crystal & symmetry & functional & result \\
\hline
TaNi₃Al₂ & P4/mmm & PBEsol & cell volume V 74.41 Å³; number of formula units Z 1 \\
Sr₃Co₄Sb₄ & Fmm2 & PBE & unit cell volume (Z = 4) 990.0 Å³; volume per atom 22.50 Å³ \\